DFT results

Within WC, tetragonal SiS2 [I-42d] is found to have a volume of the unit cell (12 atoms) of 258.4 Å³. Within B3LYP, antifluorite Mg2Pb is found to have a volume of the conventional unit cell (Z = 4) of 326.9 Å³. Within LDA, body-centered tetragonal In is found to have a unit cell volume (2 atoms) of 49.22 Å³. Within r2SCAN+D3(BJ), Ti2SiBiTe2 [No. 115] is found to have a cell volume (6 atoms) of 126.8 Å³. Within r2SCAN+SOC, WZnAl2 [I4/mmm] is found to have a unit cell volume (8 atoms) of 116.7 Å³. Within PBE, FePt2Ni4 [No. 166] is found to have a unit cell volume (hexagonal axes, 21 atoms) of 267.9 Å³. Within PW91, tetragonal BaTiO3 [P4mm] is found to have a cell volume of 66.49 Å³ and a number of atoms in the cell of 5. Within r2SCAN+D4, ordered In0.6Ga0.4P0.8Sb0.2 [No. 160] is found to have a unit cell volume (hexagonal axes, 30 atoms) of 747.9 Å³. Within r2SCAN, Mg2Sc2Te5 [No. 8] is found to have a volume of the unit cell (72 atoms) of 2135 Å³. Within PBEsol, CdAlBiS [No. 160] is found to have a unit-cell volume (hexagonal axes) of 338.3 Å³ and a number of atoms in the cell of 12. fcc Cu was studied in PBE, where its unit cell volume (4 atoms) equals 47.73 Å³. Within r2SCAN, LaBiTiAlO6 [No. 146] is found to have a unit cell volume (hexagonal axes, 30 atoms) of 351.4 Å³. Zr2CN4 [No. 164] was studied in vdW-DF, where its unit cell volume equals 91.73 Å³ and its number of formula units Z equals 1. ordered NaAgSe0.5Te0.5 [No. 99] was studied in LDA, where its conventional cell volume equals 131.7 Å³ and its number of atoms in the cell equals 6. WNiBe [No. 62] was studied in r2SCAN, where its conventional cell volume (12 atoms) equals 131.4 Å³ and its volume per atom equals 10.95 Å³. Within SevenNet-0 (machine-learned potential), CoPd6Si [No. 123] is found to have a unit cell volume (Z = 1) of 117.8 Å³.